- V6W3Mo in P21/m: r2SCAN total spin moment (SOC included) 1.68 μB per formula unit
- Ca5Ga2Sb in I4/mcm: r2SCAN total spin moment (SOC included) 1.94 μB per formula unit
- Ca6PtP2 in P-62m: r²SCAN+rVV10 total spin moment (SOC included) 0.41 μB per formula unit
- Ba4RhBi in C2/c: r2SCAN total spin moment (SOC included) 0.26 μB per formula unit